First-principles data

| Formula | Symmetry | Method | Result |
|---|---|---|---|
| tetragonal Sr2Pb2GdCu3O8 | P4/mmm, #123 | r2SCAN shifted to the HSE06 gap | refractive index at 589 nm (across c) 2.77; refractive index at 589 nm (along c) 2.49 |
| C8H6FKO3 | P21/c | r2SCAN+rVV10 shifted to the HSE06 gap | refractive index at 589 nm (along b) 1.62; refractive index at 589 nm (at 30° from c) 1.68; refractive index at 589 nm (at 28° from a) 1.81 |
| monoclinic C10H7Br5O2 | Cc, #9 | r2SCAN+rVV10 shifted to the HSE06 gap | refractive index at 589 nm (at 28° from a) 1.70; refractive index at 589 nm (along b) 1.95; refractive index at 589 nm (at 29° from c) 1.97 |
| monoclinic Rb2SmHoSe4 | P2/m, #10 | r2SCAN+rVV10 shifted to the HSE06 gap | refractive index at 589 nm (perpendicular to the ab plane) 2.32; refractive index at 589 nm (along b) 2.48; refractive index at 589 nm (along a) 2.48 |
| monoclinic Ba2SrCu3F14 | C2/c, #15 | r2SCAN shifted to the HSE06 gap | refractive index at 589 nm (along b) 0.27; refractive index at 589 nm (at 39° from c) 0.32; refractive index at 589 nm (at 42° from a) 1.69 |
| monoclinic Pa2SnS6 | C2/c, #15 | r2SCAN+rVV10 shifted to the HSE06 gap | refractive index at 589 nm (nearly perpendicular to the bc plane) 3.04; refractive index at 589 nm (along b) 3.17; refractive index at 589 nm (at 8° from c) 3.30 |
| triclinic Sr4Nb2O9 | P-1, #2 | r2SCAN shifted to the HSE06 gap | refractive index at 589 nm (nearly perpendicular to the ab plane) 2.05; refractive index at 589 nm (at 29° from a) 2.08; refractive index at 589 nm (at 59° from b) 2.09 |
| triclinic C15H12BrFN2O4 | P1, #1 | r2SCAN+rVV10 shifted to the HSE06 gap | refractive index at 589 nm (at 10° from b) 1.64; refractive index at 589 nm (at 24° from a) 1.83; refractive index at 589 nm (at 26° from c) 1.93 |
| C16H12B2Mn2O6 | P21/c | r2SCAN+rVV10 shifted to the HSE06 gap | refractive index at 589 nm (along c) 1.86; refractive index at 589 nm (perpendicular to the bc plane) 1.92; refractive index at 589 nm (along b) 1.96 |
| TlAcGeS4 | P21/m | r2SCAN+rVV10 shifted to the HSE06 gap | refractive index at 589 nm (at 39° from a) 2.49; refractive index at 589 nm (along b) 2.50; refractive index at 589 nm (at 22° from c) 2.57 |
| CoIrF6 | R-3 | r2SCAN+U shifted to the HSE06 gap | refractive index at 589 nm (across c) 1.99; refractive index at 589 nm (along c) 2.10 |
| orthorhombic PbCuO2Cl | Cmcm, #63 | r2SCAN shifted to the HSE06 gap | refractive index at 589 nm (along a) 3.59; refractive index at 589 nm (along b) 2.29; refractive index at 589 nm (along c) 3.14 |
| tetragonal nickel gallium oxide | P4_122, #91 | r2SCAN+U shifted to the HSE06 gap | refractive index at 589 nm (across c) 1.97; refractive index at 589 nm (along c) 1.96 |
| Pm2Be2GeO7 | P-421m | r2SCAN shifted to the HSE06 gap | refractive index at 589 nm (across c) 1.88; refractive index at 589 nm (along c) 1.85 |
| Tl2PbCr2O8 | R-3m | r2SCAN shifted to the HSE06 gap | refractive index at 589 nm (across c) 2.49; refractive index at 589 nm (along c) 2.39 |
| HoP5O14 | C2/c | r2SCAN shifted to the HSE06 gap | refractive index at 589 nm (perpendicular to the bc plane) 1.59; refractive index at 589 nm (along b) 1.61; refractive index at 589 nm (along c) 1.62 |
| monoclinic YZrF7 | P2_1, #4 | r2SCAN shifted to the HSE06 gap | refractive index at 589 nm (at 3° from a) 1.47; refractive index at 589 nm (along b) 1.48; refractive index at 589 nm (nearly perpendicular to the ab plane) 1.49 |
| CsK2SbF6 | R3 | r2SCAN shifted to the HSE06 gap | refractive index at 589 nm (across c) 1.55; refractive index at 589 nm (along c) 1.52 |
| hexagonal WTeSe | P-6m2, #187 | r2SCAN+rVV10 shifted to the HSE06 gap | refractive index at 589 nm (across c) 4.47; refractive index at 589 nm (along c) 3.64 |
| triclinic C17H13F4NOS | P-1, #2 | r2SCAN+rVV10 shifted to the HSE06 gap | refractive index at 589 nm (at 46° from b) 1.62; refractive index at 589 nm (at 31° from a) 1.87; refractive index at 589 nm (at 50° from c) 2.00 |
| RbAgTiBr6 | P312 | r2SCAN+rVV10 shifted to the HSE06 gap | refractive index at 589 nm (across c) 2.94; refractive index at 589 nm (along c) 2.18 |
| monoclinic K2Er2NpSe6 | C2/m, #12 | r2SCAN+rVV10 shifted to the HSE06 gap | refractive index at 589 nm (perpendicular to the ab plane) 2.21; refractive index at 589 nm (at 12° from a) 2.49; refractive index at 589 nm (at 12° from b) 2.49 |
| tetragonal Cs2AgAuH6 | I4/mmm, #139 | r2SCAN shifted to the HSE06 gap | refractive index at 589 nm (across c) 2.19; refractive index at 589 nm (along c) 1.94 |
| triclinic CrSn(BO3)2 | P-1, #2 | r2SCAN+U shifted to the HSE06 gap | refractive index at 589 nm (at 11° from c) 1.79; refractive index at 589 nm (at 8° from b) 1.87; refractive index at 589 nm (at 25° from a) 1.90 |